Calculated properties

Task: estimate the r²SCAN+rVV10 with HSE06 band edges result for I-42m Cu2ZnSiTe4(001) on Pnma LaAsTe(101).
Answer: CBO (Cu2ZnSiTe4 relative to LaAsTe) 0.40 eV

Task: estimate the r²SCAN+rVV10 with dielectric-dependent hybrid r²SCAN band edges result for Ge(110)/AlAs(110) (remark: this method missed its lab check).
Answer: CBO (Ge relative to AlAs) -0.26 eV
In the lab, the interface of Ge with AlAs shows a conduction band offset of 0.67 eV (AlAs's edge is the higher, average over several interfaces, amorphous or crystalline Ge, photoemission).